Calculations on cubic Hf4Co7Ge6 [Im-3m, No. 229] with r²SCAN yield a mean Bader basin volume (Hf) of 12.8 Å³, a mean Bader basin volume (Co) of 12.7 Å³ and a mean Bader basin volume (Ge) of 16.1 Å³.
With r²SCAN, we obtain for triclinic Sr3MoTe5 [P-1, No. 2] a calculated band gap of 0.00 eV.
With r²SCAN, we obtain for rhombohedral FeTc3O12 [R3c, No. 161] a volume of 18.0 Å³ per atom.
Calculations on LaCu3Cr4O12 [Im-3] with r2SCAN+U yield a calculated least direct gap of 0.71 eV.
Calculations on orthorhombic La3Cu4Ga4 [Immm, No. 71] with r²SCAN yield an electrons per atom (filled shells, Ga 4s) of 1.2, a band centre from the Fermi level (filled shells, Ga 4s) of -6.15 eV, an electrons per atom (filled shells, Ga 4p) of 2.4 and a band centre from the Fermi level (filled shells, Ga 4p) of -2.16 eV.
With r²SCAN, we obtain for orthorhombic barium monoferrite (BaFe2O4) [Cmc2_1, No. 36] a Neel temperature of 909 K, a mean field temperature of 1560 K and a Curie Weiss temperature of -1490 K. As measured, it has a Néel temperature of 880 K (orthorhombic).
Calculations on Co substituting for Sn (Co_{Sn}) in hexagonal La3CuSnSe7 [P6_3, No. 173] with HSE yield a transition level above valence band (0/-1) of 0.15 eV, a transition level below conduction band (0/-1) of 2.03 eV, a transition level above valence band (-1/-2) of 0.57 eV and a transition level below conduction band (-1/-2) of 1.61 eV.
Calculations on tetragonal Y2Ti2Ge2C [I4/mmm, No. 139] with r²SCAN yield a mean Bader charge (Y) of 1.62 e, a mean Bader charge (Ti) of 1.42 e, a mean Bader charge (Ge) of -2.01 e and a mean Bader charge (C) of -2.07 e.
Calculations on a freestanding sheet of triclinic C3NH5Br [P-1, No. 2] (1L) with rVV10 (remark: doubtful: two programs disagree under rVV10) yield a hole mass (harmonic mean over directions) of 3.592 m_e.
With r2SCAN+rVV10, we obtain for orthorhombic CaInBr3 [Cmcm, No. 63] a field gradient Vzz (Ca) of 0.58 ×10²¹ V/m², a field gradient's asymmetry (Ca) of 0.92, a quadrupole coupling size (Ca) of 0.572 MHz, a highest NQR line (Ca) of 0.111 MHz, a field gradient Vzz (In) of 1.57 ×10²¹ V/m² and a field gradient's asymmetry (In) of 1.
With HSE, we obtain for an At vacancy (V_{At}) in monoclinic Cs2ZnAt4 [P2_1/m, No. 11] (Wyckoff 4f, x = 0.45, y = 0.51, z = 0.71) (remark: further charges may be stable) a transition level above valence band (+1/-1) of 2.26 eV and a transition level below conduction band (+1/-1) of 0.80 eV.
With r2SCAN with spin–orbit coupling, we obtain for InAlTe2 [I4/mcm] (remark: The undoped crystal's own electrons and holes change the coefficient by 10 μV/K or more up to 10¹⁹ per cm³ at 300 K, up to 10¹⁹ at 600 K and up to 10²⁰ at 900 K, and the second set's often at heavier doping and lower temperature too. Those values hang on the gap, and on giving electrons and holes the same relaxation time. r2SCAN usually makes a gap too narrow. HSE06 gives these bands a gap of 0.18 eV) a undoped Seebeck coefficient with scattering by density of states (300 K) of -25 μV/K, a undoped Seebeck coefficient with scattering by density of states (600 K) of -29 μV/K and a undoped Seebeck coefficient with scattering by density of states (900 K) of -35 μV/K.
Calculations on orthorhombic ordered Cd0.5Zn0.5S [Pmn2_1, No. 31] (lattice fixed to that of HgZnS2) with r²SCAN yield a lowest optical phonon at the zone centre (negative if imaginary) of 49.43 cm⁻¹.
With MACE-MPA-0 (machine-learned potential), we obtain for trigonal MgInMnCl6 [P312, No. 149] a bulk modulus of 33 GPa.
Calculations on KCaAl2F9 [C2221] with r2SCAN shifted to the HSE06 gap yield a refractive index at 589 nm (along a) of 1.39, a refractive index at 589 nm (along b) of 1.40 and a refractive index at 589 nm (along c) of 1.40.
Calculations on rhombohedral ScZr2B4N [R3m, No. 160] with r²SCAN yield a shear modulus of 211 GPa and a Young's modulus of 485 GPa.